compound; symmetry; system; theory; result
Ra2YNbO6; No. 225; temperature: 300; r²SCAN; "r2SCAN-BTE phonon thermal conductivity at room temperature, maximised over all directions 4.88 W/(m·K); directionally averaged lattice thermal conductivity κl at room temperature for a monoisotopic composition (Peierls–Boltzmann equation, r2SCAN) 4.88 W/(m·K); four-phonon contribution to the total scattering rate of heat-carrying phonons at room temperature (BTE, r2SCAN) 11 %; phonon MFP at 50% of cumulative κL at room temperature from the Boltzmann transport equation with r2SCAN 26.2 nm"
BaBiO2Cl; No. 63; temperature: 300; r²SCAN; "r2SCAN-BTE phonon thermal conductivity at room temperature, maximised over all directions 6.38 W/(m·K); directionally averaged lattice thermal conductivity κl at room temperature for a monoisotopic composition (Peierls–Boltzmann equation, r2SCAN) 3.67 W/(m·K); four-phonon contribution to the total scattering rate of heat-carrying phonons at room temperature (BTE, r2SCAN) 10 %; phonon MFP at 50% of cumulative κL at room temperature from the Boltzmann transport equation with r2SCAN 20.6 nm"
CaAs2O6; No. 162; -; r²SCAN; "r2SCAN-BTE phonon thermal conductivity at room temperature, maximised over all directions 21.79 W/(m·K); phonon MFP at 50% of cumulative κL at room temperature from the Boltzmann transport equation with r2SCAN 35.2 nm; directionally averaged lattice thermal conductivity κl at room temperature for a monoisotopic composition (Peierls–Boltzmann equation, r2SCAN) 17.28 W/(m·K); four-phonon contribution to the total scattering rate of heat-carrying phonons at room temperature (BTE, r2SCAN) 3 %"
BaLa2ZnO5; No. 140; temperature: 300; r²SCAN; "r2SCAN-BTE phonon thermal conductivity at room temperature, maximised over all directions 2.81 W/(m·K); directionally averaged lattice thermal conductivity κl at room temperature for a monoisotopic composition (Peierls–Boltzmann equation, r2SCAN) 2.56 W/(m·K); four-phonon contribution to the total scattering rate of heat-carrying phonons at room temperature (BTE, r2SCAN) 11 %; phonon MFP at 50% of cumulative κL at room temperature from the Boltzmann transport equation with r2SCAN 15.7 nm"
anatase (TiO2); -; temperature: 300; r²SCAN; "r2SCAN-BTE phonon thermal conductivity at room temperature, maximised over all directions 11.99 W/(m·K); lattice thermal conductivity along the least conductive direction at room temperature (BTE, r2SCAN) 7.26 W/(m·K); ratio of maximum to minimum directional lattice thermal conductivity at room temperature from the Boltzmann transport equation with the r2SCAN functional 1.65; directionally averaged lattice thermal conductivity κl at room temperature for a monoisotopic composition (Peierls–Boltzmann equation, r2SCAN) 10.44 W/(m·K); mean phonon Γ/ω at room temperature (r2SCAN BTE) 3.8 %; relative coherence contribution to the lattice thermal conductivity at room temperature (BTE, r2SCAN) 6 %"
CaBr2; No. 60; temperature: 300; r²SCAN+rVV10; "r2SCAN-BTE phonon thermal conductivity at room temperature, maximised over all directions 1.31 W/(m·K); lattice thermal conductivity along the least conductive direction at room temperature (BTE, r2SCAN) 1.07 W/(m·K); ratio of maximum to minimum directional lattice thermal conductivity at room temperature from the Boltzmann transport equation with the r2SCAN functional 1.22; directionally averaged lattice thermal conductivity κl at room temperature for a monoisotopic composition (Peierls–Boltzmann equation, r2SCAN) 1.18 W/(m·K); mean phonon Γ/ω (r2SCAN+vdW, 300 K) 3.2 %; proportion of κ_lat due to interband phonon tunnelling at room temperature (r2SCAN with vdW interactions) 15 %"
Sr5Cd2Se7; No. 12; temperature: 300; r²SCAN+rVV10; "r2SCAN-BTE phonon thermal conductivity at room temperature, maximised over all directions 1.21 W/(m·K); lattice thermal conductivity along the least conductive direction at room temperature (BTE, r2SCAN) 0.99 W/(m·K); ratio of maximum to minimum directional lattice thermal conductivity at room temperature from the Boltzmann transport equation with the r2SCAN functional 1.23; directionally averaged lattice thermal conductivity κl at room temperature for a monoisotopic composition (Peierls–Boltzmann equation, r2SCAN) 1.12 W/(m·K); mean phonon Γ/ω (r2SCAN+vdW, 300 K) 5.8 %; proportion of κ_lat due to interband phonon tunnelling at room temperature (r2SCAN with vdW interactions) 36 %"
Nd2Ge2O7; No. 14; temperature: 300; r²SCAN; "r2SCAN-BTE phonon thermal conductivity at room temperature, maximised over all directions 3.11 W/(m·K); directionally averaged lattice thermal conductivity κl at room temperature for a monoisotopic composition (Peierls–Boltzmann equation, r2SCAN) 2.62 W/(m·K); four-phonon contribution to the total scattering rate of heat-carrying phonons at room temperature (BTE, r2SCAN) 6 %; phonon MFP at 50% of cumulative κL at room temperature from the Boltzmann transport equation with r2SCAN 20.3 nm"
SrAgP; No. 194; -; r²SCAN; "r2SCAN-BTE phonon thermal conductivity at room temperature, maximised over all directions 4.05 W/(m·K); phonon MFP at 50% of cumulative κL at room temperature from the Boltzmann transport equation with r2SCAN 14.0 nm; directionally averaged lattice thermal conductivity κl at room temperature for a monoisotopic composition (Peierls–Boltzmann equation, r2SCAN) 3.82 W/(m·K)"
LiNbO3-type MgTiO3; -; temperature: 300; r²SCAN; "r2SCAN-BTE phonon thermal conductivity at room temperature, maximised over all directions 12.66 W/(m·K); lattice thermal conductivity along the least conductive direction at room temperature (BTE, r2SCAN) 12.27 W/(m·K); ratio of maximum to minimum directional lattice thermal conductivity at room temperature from the Boltzmann transport equation with the r2SCAN functional 1.03; directionally averaged lattice thermal conductivity κl at room temperature for a monoisotopic composition (Peierls–Boltzmann equation, r2SCAN) 12.69 W/(m·K); mean phonon Γ/ω at room temperature (r2SCAN BTE) 1.3 %; relative coherence contribution to the lattice thermal conductivity at room temperature (BTE, r2SCAN) 4 %"
CsBaBi; Pnma; temperature: 300; r²SCAN+rVV10; "r2SCAN-BTE phonon thermal conductivity at room temperature, maximised over all directions 0.89 W/(m·K); lattice thermal conductivity along the least conductive direction at room temperature (BTE, r2SCAN) 0.51 W/(m·K); ratio of maximum to minimum directional lattice thermal conductivity at room temperature from the Boltzmann transport equation with the r2SCAN functional 1.73; directionally averaged lattice thermal conductivity κl at room temperature for a monoisotopic composition (Peierls–Boltzmann equation, r2SCAN) 0.70 W/(m·K); mean phonon Γ/ω at room temperature (r2SCAN BTE) 2.0 %; relative coherence contribution to the lattice thermal conductivity at room temperature (BTE, r2SCAN) 9 %"
Li2Zn2Mo3N6; No. 156; temperature: 300; r²SCAN; "r2SCAN-BTE phonon thermal conductivity at room temperature, maximised over all directions 19.31 W/(m·K); directionally averaged lattice thermal conductivity κl at room temperature for a monoisotopic composition (Peierls–Boltzmann equation, r2SCAN) 14.76 W/(m·K); four-phonon contribution to the total scattering rate of heat-carrying phonons at room temperature (BTE, r2SCAN) 12 %; phonon MFP at 50% of cumulative κL at room temperature from the Boltzmann transport equation with r2SCAN 14.5 nm; lattice thermal conductivity κa at room temperature from r2SCAN BTE calculations 19.31 W/(m·K); b-axis lattice thermal conductivity at room temperature from the Boltzmann transport equation with r2SCAN 19.31 W/(m·K)"